CaTiIrO6 (space group P-31c, no. 163) by HSE06 => electronic dielectric constant 5.77, index of refraction 2.40, optical birefringence 0.690, reflectivity below the band gap 0.170, electronic polarizability volume 16.7 Å³ per formula unit
GaP/Al0.875Ga0.125P on GaP(001) by HSE06 with spin–orbit coupling => CBO (Al0.875Ga0.125P relative to GaP) -0.534 eV, VBO (GaP relative to Al0.875Ga0.125P) 0.519 eV, computed band gap Eg of GaP 2.218 eV, computed band gap Eg of Al0.875Ga0.125P 2.203 eV
K2CdZnAs2 (space group Ibam, no. 72) by r2SCAN+rVV10 => NN Zn–As separation 2.62 Å, NN Cd–As separation 2.77 Å, NN K–As separation 3.26 Å
Sc2RhPt (space group P4/mmm, no. 123) by r2SCAN => G 42.7 GPa, E-modulus 117 GPa, Poisson coefficient 0.37, density 9.40 g/cc, bulk modulus of elasticity 151 GPa, AU 0.62
Ba6Ni25S27 (space group Pm-3m, no. 221) by r2SCAN => R at λ = 450 nm 25 %, R at λ = 550 nm 42 %, R at λ = 633 nm 39 %, R at λ = 650 nm 41 %
Li2LaNpO2Te2 (space group P4mm, no. 99) by r2SCAN => formation enthalpy -2.37 eV atom⁻¹
LaYCrN4 (space group P21/m) by r2SCAN => B0 109 GPa
Nd3MnBi5 (space group P63/mcm) by r2SCAN+rVV10 => ε1 at 633 nm 4.0, dielectric loss factor ε″ at 633 nm wavelength 22
NbCoIrZn (space group F-43m) by r2SCAN => lightness (L*) 77, CIE a* 1, CIELAB b* -5, C* 5
FeNiGa2 (space group P4/mmm, no. 123) by r2SCAN => G 67.0 GPa, E-modulus 175 GPa, Poisson coefficient 0.31, density 8.61 g/cc, bulk modulus of elasticity 150 GPa, AU 1.2
TaWSe3S (space group Pm, no. 6), +1.5% biaxial strain in the (001) plane, other dimensions held by rVV10 => lowest Γ-point phonon frequency excluding acoustic modes (imaginary reported as negative) 63.39 cm-1
K2Au2P2Se6 (space group C2/m, no. 12) by r2SCAN+rVV10 => average net Bader charge per K atom 0.84 e, average net Bader charge per Au atom -0.03 e, average net Bader charge per P atom 0.40 e, average net Bader charge per Se atom -0.40 e
RbNaZn2P2 (space group P-3m1, no. 164) by SCAN (remark: doubtful: it includes the strain energy of another functional's geometry) => formation enthalpy -0.52 eV atom⁻¹
BaIn4Sn3 (space group P4/mmm) by r2SCAN => D(EF) with spin-orbit interaction 0.32 per eV per atom
Ba2MoO4 (space group I4/mmm, no. 139) by MN15-L => electronic density of states near the Fermi level (within about 0.2 eV) 0.373 states/eV per atom
Rb6NpO6 (space group R-3, no. 148) by r2SCAN+U => ΔE_hull 0.0 meV per atom, density 5.01 g/cc